Simulation summary

rhombohedral Ba2LaSbO6 (R-3) by r2SCAN => average phonon frequency of the Ba atoms 91 1/cm, average phonon frequency of the La atoms 154 1/cm, average phonon frequency of the Sb atoms 243 1/cm, average phonon frequency of the O atoms 364 1/cm
BiTiRuO6 (P312) by r2SCAN => average phonon frequency of the Bi atoms 81 1/cm, average phonon frequency of the Ti atoms 267 1/cm, average phonon frequency of the Ru atoms 250 1/cm, average phonon frequency of the O atoms 413 1/cm
tetragonal Ba2Ca2As2O (I4/mmm) by r²SCAN+rVV10 => average phonon frequency of the Ba atoms 85 1/cm, average phonon frequency of the Ca atoms 193 1/cm, average phonon frequency of the As atoms 123 1/cm, average phonon frequency of the O atoms 318 1/cm
monoclinic YBiS3 (P21/m) by r²SCAN+rVV10 => average phonon frequency of the Y atoms 141 1/cm, average phonon frequency of the Bi atoms 81 1/cm, average phonon frequency of the S atoms 219 1/cm
orthorhombic K2SnO3 (Pnma) by r2SCAN => average phonon frequency of the K atoms 130 1/cm, average phonon frequency of the Sn atoms 201 1/cm, average phonon frequency of the O atoms 379 1/cm
cubic MgMn2Te4 (Fd-3m) by r²SCAN+rVV10 => average phonon frequency of the Mg atoms 227 1/cm, average phonon frequency of the Mn atoms 157 1/cm, average phonon frequency of the Te atoms 91 1/cm
orthorhombic AuV2S4 (Imm2) by r2SCAN => average phonon frequency of the Au atoms 80 1/cm, average phonon frequency of the V atoms 278 1/cm, average phonon frequency of the S atoms 302 1/cm
cubic V2SiO4 (Fd-3m) by r²SCAN+U => average phonon frequency of the V atoms 269 1/cm, average phonon frequency of the Si atoms 573 1/cm, average phonon frequency of the O atoms 510 1/cm
monoclinic Pr3Si2O8Cl (C2/c) by r2SCAN => average phonon frequency of the Pr atoms 136 1/cm, average phonon frequency of the Si atoms 599 1/cm, average phonon frequency of the O atoms 470 1/cm, average phonon frequency of the Cl atoms 159 1/cm
Y6PtO12 (R-3) by r2SCAN => average phonon wavenumber 323 1/cm, Debye characteristic temperature from the first moment of the phonon spectrum 619 K, largest gap in the phonon spectrum 0 1/cm, vibrational energy at 0 K 60.0 meV/atom, heat capacity per unit mass at constant volume and 298 K 0.412 J g⁻¹ K⁻¹
NaNiF3 (Pnma) by r²SCAN+U => average phonon frequency of the Na atoms 189 1/cm, average phonon frequency of the Ni atoms 240 1/cm, average phonon frequency of the F atoms 288 1/cm
tetragonal Ag2CdI4 (I-42m) by r²SCAN+rVV10 => average phonon frequency of the Ag atoms 69 1/cm, average phonon frequency of the Cd atoms 94 1/cm, average phonon frequency of the I atoms 82 1/cm
rhombohedral TaBe3 (R-3m) by r2SCAN => average phonon frequency of the Ta atoms 151 1/cm, average phonon frequency of the Be atoms 515 1/cm
monoclinic RbCrO3Cl (P21/c) by r2SCAN => average phonon frequency of the Rb atoms 73 1/cm, average phonon frequency of the Cr atoms 413 1/cm, average phonon frequency of the Cl atoms 160 1/cm, average phonon frequency of the O atoms 419 1/cm
triclinic SrBi6O4(PO4)4 (P-1) by r2SCAN => average phonon frequency of the Sr atoms 135 1/cm, average phonon frequency of the Bi atoms 101 1/cm, average phonon frequency of the P atoms 628 1/cm, average phonon frequency of the O atoms 459 1/cm
tetragonal AgIn3As2S2 (P-4m2) by r²SCAN+rVV10 => average phonon wavenumber 158 1/cm, Debye characteristic temperature from the first moment of the phonon spectrum 303 K, largest gap in the phonon spectrum 27 1/cm, vibrational energy at 0 K 29.3 meV/atom, heat capacity per unit mass at constant volume and 298 K 0.282 J g⁻¹ K⁻¹
tetragonal Sr3AlHO4 (I4/mcm) by r2SCAN => average phonon frequency of the Sr atoms 139 1/cm, average phonon frequency of the Al atoms 486 1/cm, average phonon frequency of the O atoms 378 1/cm, average phonon frequency of the H atoms 893 1/cm
tavorite-type Fe(SO4)F (C2/c) by r²SCAN+U => average phonon frequency of the Fe atoms 255 1/cm, average phonon frequency of the S atoms 688 1/cm, average phonon frequency of the O atoms 517 1/cm, average phonon frequency of the F atoms 302 1/cm
tetragonal ordered Mg0.25Cd0.25Zn0.5Se (I-42m) by r²SCAN+rVV10 => average phonon frequency of the Mg atoms 259 1/cm, average phonon frequency of the Cd atoms 104 1/cm, average phonon frequency of the Zn atoms 142 1/cm, average phonon frequency of the Se atoms 152 1/cm
hexagonal BN by r²SCAN+rVV10 => average phonon frequency of the B atoms 909 1/cm, average phonon frequency of the N atoms 774 1/cm
monoclinic TiV2Se4 (C2/m) by r2SCAN => average phonon wavenumber 172 1/cm, Debye characteristic temperature from the first moment of the phonon spectrum 329 K, largest gap in the phonon spectrum 0 1/cm, vibrational energy at 0 K 31.9 meV/atom, heat capacity per unit mass at constant volume and 298 K 0.352 J g⁻¹ K⁻¹
stannite Cu2CdSnTe4 by r²SCAN+rVV10 => average phonon frequency of the Cu atoms 123 1/cm, average phonon frequency of the Cd atoms 95 1/cm, average phonon frequency of the Sn atoms 129 1/cm, average phonon frequency of the Te atoms 113 1/cm
cubic CaGd2O4 (Fd-3m) by r2SCAN => average phonon frequency of the Ca atoms 214 1/cm, average phonon frequency of the Gd atoms 139 1/cm, average phonon frequency of the O atoms 369 1/cm
LuP3O9 (Cc) by r2SCAN => average phonon frequency of the Lu atoms 131 1/cm, average phonon frequency of the P atoms 650 1/cm, average phonon frequency of the O atoms 525 1/cm